compound  symmetry  system  method  result
Rb3SbO4  Imm2  -  HSE06+BSE  binding energy Eb of the lowest-energy direct exciton 1.631 eV; excitation energy of the lowest-lying bright excitonic state 3.019 eV
TlAsF6 (thallium(I) hexafluoroarsenate)  R-3  biaxially strained by +3% in the (11-20) plane  G0W0+BSE  binding energy Eb of the lowest-energy direct exciton 2.714 eV; excitation energy of the lowest-lying bright excitonic state 7.086 eV; refractive index at 589 nm including excitonic effects 1.566
SrPbAlTaO6  F-43m  -  HSE06+BSE  binding energy Eb of the lowest-energy direct exciton 0.628 eV; refractive index at 589 nm including excitonic effects 2.445
Rb2MgBr2Cl2  I4/mmm  -  HSE06+BSE  binding energy Eb of the lowest-energy direct exciton 0.752 eV; excitation energy of the lowest-lying bright excitonic state 4.878 eV; refractive index at 589 nm including excitonic effects 1.824